Calculations on Cd6InSb (I4/mmm) with HISS (remark: doubtful) yield a density of states within about 0.2 eV of the Fermi level of 0.341 states/eV per atom.

With HSE06, we obtain for Pt2B (#194) (ε_biax = +1.5% in the (0001) plane) a volume of 12.9 Å³ per atom.

With r2SCAN, we obtain for PdNi3GeSi3 (#146) (-2% [11-20] uniaxial strain) a volume of 12.3 Å³ per atom.

With r2SCAN, we obtain for Hf2FeGe (#11) an elastic constant (C44) of 112 GPa, an elastic constant (C55) of 53.7 GPa, an elastic constant (C66) of 104 GPa, an elastic constant (C15) of -8.7 GPa, an elastic constant (C25) of 15.7 GPa and an elastic constant (C35) of -14.1 GPa.

Calculations on Cu2CdGeTeS3 (#8) with HSE06 yield a computed band gap of 1.26 eV.

Calculations on NaCr2ThO8 (#119) with r²SCAN+U yield a distance to the next valence band of its spin of 2.04 eV.

Calculations on TaGe2 (Fddd) with PBEsol yield a phonon-limited resistivity at 300 K of 32.3 μΩ cm. Measurements on TaGe2 (P6222) find a resistivity of 70.5 μΩ cm (298 K).

With r²SCAN+U, we obtain for Tl2HgUBr6 (#1) an energy above hull of 69 meV/atom and a density of 5.28 g/cm³.